DFT results

r2SCAN+rVV10 run on rubidium silver rhodium chloride (Rb₃Ag₂RhCl₉) (space group #164) finished: mean Bader charge (Rb) = 0.88 e, mean Bader charge (Ag) = 0.78 e, mean Bader charge (Rh) = 0.98 e, mean Bader charge (Cl) = -0.58 e
r2SCAN+rVV10 run on radium cerium copper sulfide (RaCeCuS₃) (space group #63) finished: mean Bader charge (Ra) = 1.52 e, mean Bader charge (Ce) = 1.83 e, mean Bader charge (Cu) = 0.40 e, mean Bader charge (S) = -1.25 e
r2SCAN+rVV10 run on CsLaFeZr₆Cl₁₈ (space group #163) finished: mean Bader charge (Cs) = 0.92 e, mean Bader charge (La) = 2.14 e, mean Bader charge (Fe) = -2.23 e, mean Bader charge (Zr) = 1.96 e, mean Bader charge (Cl) = -0.70 e
DFT (r2SCAN) run on Ca2PtZn (space group Amm2) finished: mean Bader charge (Ca) = 1.35 e, mean Bader charge (Pt) = -1.94 e, mean Bader charge (Zn) = -0.76 e
DFT (r2SCAN) run on intermetallic VCr₄Mn₅ (space group #123) finished: mean Bader charge (V) = 0.54 e, mean Bader charge (Cr) = 0.15 e, mean Bader charge (Mn) = -0.23 e
DFT (r2SCAN) run on intermetallic TaAl₄ (space group #87) finished: mean Bader charge (Ta) = -1.09 e, mean Bader charge (Al) = 0.27 e
r2SCAN+rVV10 run on yttrium bismuth sulfide (YBiS) (space group #129) finished: mean Bader charge (Y) = 1.92 e, mean Bader charge (Bi) = -0.59 e, mean Bader charge (S) = -1.33 e
r2SCAN+U run on calcium manganese iron oxide (Ca₄MnFe₃O₁₀) (space group #14) finished: mean Bader charge (Ca) = 1.59 e, mean Bader charge (Mn) = 1.81 e, mean Bader charge (Fe) = 1.79 e, mean Bader charge (O) = -1.36 e
r2SCAN+U+rVV10 run on Cr(NH3)3Br3 (space group P-1) finished: mean Bader charge (Cr) = 1.65 e, mean Bader charge (N) = -1.20 e, mean Bader charge (H) = 0.43 e, mean Bader charge (Br) = -0.64 e
DFT (r2SCAN) run on intermetallic Y₄RuSn (space group #15) finished: mean Bader charge (Y) = 1.26 e, mean Bader charge (Ru) = -2.64 e, mean Bader charge (Sn) = -2.39 e
r2SCAN+rVV10 run on niobium(V) iodide (space group #2) finished: mean Bader charge (Nb) = 1.75 e, mean Bader charge (I) = -0.35 e
DFT (r2SCAN) run on Pb₂(PO₄)I (space group #14) finished: mean Bader charge (Pb) = 1.43 e, mean Bader charge (P) = 3.85 e, mean Bader charge (O) = -1.52 e, mean Bader charge (I) = -0.62 e
DFT (r2SCAN) run on intermetallic SmMgPd (space group #189) finished: mean Bader charge (Sm) = 1.34 e, mean Bader charge (Mg) = 1.30 e, mean Bader charge (Pd) = -2.64 e
DFT (r2SCAN) run on intermetallic YVPt₆ (space group #123) finished: mean Bader charge (Y) = 1.79 e, mean Bader charge (V) = 1.44 e, mean Bader charge (Pt) = -0.54 e
r2SCAN+rVV10 run on nickel vanadium telluride (Ni₂VTe₃) (space group #11) finished: mean Bader charge (Ni) = -0.11 e, mean Bader charge (V) = 1.15 e, mean Bader charge (Te) = -0.31 e
r2SCAN+rVV10 run on intermetallic Sr₃ScBi₃ (space group #12) finished: mean Bader charge (Sr) = 1.40 e, mean Bader charge (Sc) = 1.49 e, mean Bader charge (Bi) = -1.90 e
DFT (r2SCAN) run on intermetallic MgRh₄Zn₃ (space group #166) finished: mean Bader charge (Mg) = 1.60 e, mean Bader charge (Rh) = -0.70 e, mean Bader charge (Zn) = 0.41 e
r2SCAN+U+rVV10 run on mercury iron bromide (HgFe₂Br₈) (space group #12) finished: mean Bader charge (Hg) = 0.78 e, mean Bader charge (Fe) = 1.41 e, mean Bader charge (Br) = -0.45 e
DFT (r2SCAN) run on Sc5HfPd4 (space group P4/mmm) finished: mean Bader charge (Sc) = 1.50 e, mean Bader charge (Hf) = -0.97 e, mean Bader charge (Pd) = -1.63 e
DFT (r2SCAN) run on intermetallic Pd₂AuGa₂ (space group #127) finished: mean Bader charge (Pd) = -0.43 e, mean Bader charge (Au) = -0.33 e, mean Bader charge (Ga) = 0.60 e
DFT (r2SCAN) run on intermetallic UNi₂ (space group #194) finished: mean Bader charge (U) = 0.96 e, mean Bader charge (Ni) = -0.48 e
DFT (r2SCAN) run on intermetallic Sc₃MgRh (space group #12) finished: mean Bader charge (Sc) = 1.07 e, mean Bader charge (Mg) = -0.19 e, mean Bader charge (Rh) = -2.88 e
DFT (r2SCAN) run on intermetallic Sc₃RuRh₂Al₃ (space group #189) finished: mean Bader charge (Sc) = 1.54 e, mean Bader charge (Ru) = -3.24 e, mean Bader charge (Rh) = -2.41 e, mean Bader charge (Al) = 1.14 e
r2SCAN+rVV10 run on thallium magnesium chloride (Tl₃MgCl₅) (space group #140) finished: mean Bader charge (Tl) = 0.76 e, mean Bader charge (Mg) = 1.71 e, mean Bader charge (Cl) = -0.80 e
DFT (r2SCAN) run on intermetallic SrZnIn₂ (space group #63) finished: mean Bader charge (Sr) = 1.33 e, mean Bader charge (Zn) = -0.45 e, mean Bader charge (In) = -0.44 e
DFT (r2SCAN) run on protactinium plutonium phosphide (PaPuP₂) (space group #166) finished: mean Bader charge (Pa) = 1.85 e, mean Bader charge (Pu) = 1.46 e, mean Bader charge (P) = -1.65 e
r2SCAN+rVV10 run on MgCdSeS (space group #160) finished: mean Bader charge (Mg) = 1.67 e, mean Bader charge (Cd) = 0.82 e, mean Bader charge (Se) = -1.01 e, mean Bader charge (S) = -1.48 e
DFT (r2SCAN) run on lanthanum nickel germanide (La₄Ni₃Ge) (space group #25) finished: mean Bader charge (La) = 1.12 e, mean Bader charge (Ni) = -1.05 e, mean Bader charge (Ge) = -1.32 e
r2SCAN+rVV10 run on C₆H₁₁Cl₂N₃O₁₀ (space group #2) finished: mean Bader charge (C) = 0.45 e, mean Bader charge (H) = 0.41 e, mean Bader charge (O) = -1.08 e, mean Bader charge (N) = -1.02 e, mean Bader charge (Cl) = 3.31 e
DFT (r2SCAN) run on intermetallic La₃Ir₄Al₇ (space group #12) finished: mean Bader charge (La) = 1.44 e, mean Bader charge (Ir) = -3.43 e, mean Bader charge (Al) = 1.34 e
DFT (r2SCAN) run on intermetallic Ce₆Pd₁₂In₅ (space group #193) finished: mean Bader charge (Ce) = 1.49 e, mean Bader charge (Pd) = -0.85 e, mean Bader charge (In) = 0.25 e
r2SCAN+rVV10 run on pyrite-type magnesium ditelluride finished: mean Bader charge (Mg) = 1.63 e, mean Bader charge (Te) = -0.81 e